Computed values

## CrVF₅ [No. 15]
r2SCAN+U results
c-axis hole effective mass: 2.7 m₀
mh* (∥ b): 18 m₀

## YCu₃(OH)₆Cl₃ [No. 164], calculated at 300 K
r²SCAN results
κL,a: 2.7 W/(m K)
κL along b: 2.7 W/(m K)

## BaAl₂Sn₃ [No. 191], using the BaGa₂Sn₃ cell parameters
WC results
remark: doubtful
density of electronic states g(E) within roughly 0.2 eV on either side of the Fermi level: 0.493 states/eV per atom

## Al2Si2O7 [P21/c]
DD-r2SCANH results
difference between the lowest direct and fundamental band gaps (E_dir − Eg) in DD-r2SCANH: 0.04 eV

## MoAs₂ [No. 12]
r²SCAN results
resistivity temperature coefficient α at 300 K: 0.37 % per K
volume resistivity at 77 K: 8.2 micro-ohm cm
8 nm wire resistivity at 300 K along the best of three axes: 46 micro-ohm cm
electronic mean free path λ at T = 300 K weighted by contribution to the current: 4.7 nm
τ_Drude (300 K): 10 fs
electronic part of the thermal conductivity at 300 K derived from the electrical resistivity via the W–F law: 12 W/(m K)

## NbAsO₄ [No. 33]
r²SCAN results
E_hull: 32 meV/atom
atomisation energy per atom: 5.62 eV/atom
theoretical density: 4.78 g/cm3

## Ti₅CoSb₂ [No. 140]
r²SCAN results
electric field gradient Vzz at Co: -0.14 ×10²¹ V/m²
quadrupole asymmetry parameter for cobalt: 0.00
absolute value of the nuclear quadrupole coupling constant of cobalt: 1.45 MHz
position of the highest-frequency peak in the cobalt NQR spectrum: 0.312 MHz
electric field gradient Vzz at Sb: 14.0 ×10²¹ V/m²
quadrupole asymmetry parameter for antimony: 0.81

## PbCd₂S₃ [No. 44]
GGA-PBEsol results
CBM effective mass: 0.63 m₀

## Pt₅NiPdSi₂ [No. 119], biaxial ε∥ = +0.5%, (001) plane
GGA-PBEsol results
V/N: 15.6 Å³ per atom

## Ga₂Al₂B₃As₇ [No. 160], P = 15 GPa
r²SCAN results
calculated smallest valence-to-conduction band gap at the same k-point: 0.565 eV

## Co₃WN₅ [No. 156]
r²SCAN results
V/N: 9.8 Å³ per atom

## TiVSe4 [P2/m]
r2SCAN+rVV10 results
Ti 3d partial density of states at the Fermi level per eV per Ti atom: 0.22
V 3d partial density of states at the Fermi level per eV per V atom: 0.69
Se 4p partial density of states at the Fermi level per eV per Se atom: 0.20

## C₂N₂S [No. 61], biaxial ε∥ = +2%, (100) plane
r2SCAN+D3(BJ)-ATM results
CBM effective mass: 1.70 m₀

## Na₆HF₅ [No. 12]
HSE results
calculated Eg^dir: 6.96 eV
bandgap calculated with spin–orbit coupling (SOC): 6.81 eV

## CaLaCu4 [Imm2], (011) surface
r²SCAN results
surface energy per unit area: 0.80 J/m2

## Au₄Zn₂In [No. 63]
r²SCAN results
average QTAIM charge of Au: -0.52 e
average QTAIM charge of Zn: 0.62 e
average QTAIM charge of In: 0.86 e

## RbKPbBr₄ [No. 107]
r2SCAN+rVV10 shifted to the HSE06 gap results
threshold energy for direct absorption of 1 per micrometer: 2.77 eV
calculated excess of the optical onset over the energy gap: 0.00 eV
threshold energy for direct absorption of 10 per micrometer: 3.29 eV
α at 589 nm (direct transitions only): 0.00 per μm
photovoltaic efficiency limit of a 0.5 μm film from direct optical transitions: 7.6 %

## HfZrO4 [Pc], Mg on Hf's site next to Sr on Hf's site, an ordered alloy
r²SCAN results
remark: the host may rearrange around Mg_Hf–Sr_Hf(+1); the host may rearrange around Mg_Hf(+1); a lower state of Mg_Hf(+1) may be missing
binding energy Eb for (Mg_Hf–Sr_Hf)⁺ from Mg_Hf⁺ + Sr_Hf⁰ (energy cost of separating the pair): 1.38 eV

## NiGa₂GeO₆ [No. 15]
r2SCAN+U results
constant-volume specific heat capacity at 298 K: 0.492 J g⁻¹ K⁻¹

## AuAlTe [C2/m]
r2SCAN+rVV10 results
vibrational free energy F_vib at T = 50 K: 28 meV/atom
vibrational free energy F_vib at T = 100 K: 22 meV/atom
vibrational free energy F_vib at T = 200 K: -3 meV/atom
vibrational free energy F_vib at T = 298 K: -38 meV/atom
vibrational free energy F_vib at T = 600 K: -189 meV/atom
vibrational free energy F_vib at T = 1000 K: -448 meV/atom

## RhPt₆Au [No. 123]
r²SCAN results
average QTAIM charge of Rh: 0.36 e
average QTAIM charge of Pt: -0.07 e
average QTAIM charge of Au: 0.03 e

## Rb₃GdBr₆ [No. 5]
r2SCAN+rVV10 results
theoretical density: 3.44 g/cm3
decomposition energy ΔEd (compound minus competing phases): 70 meV/atom
atomisation energy per atom: 3.59 eV/atom

## SrMg₄Sn₂ [No. 136]
r²SCAN results
absolute value of the nuclear quadrupole coupling constant of magnesium: 3.37 MHz
position of the highest-frequency peak in the magnesium NQR spectrum: 0.973 MHz
electric field gradient Vzz at Sn: 9.17 ×10²¹ V/m²
quadrupole asymmetry parameter for tin: 0.05

## monolayer MoTe2 on TaSe2
r2SCAN+rVV10 results
work of adhesion W_adh for rigid separation: 0.342 J/m2
vertical separation dz at the interface: 3.46 Å
WF of the contact: 5.62 eV
change in vacuum level upon adsorption of the 2D material: -0.558 eV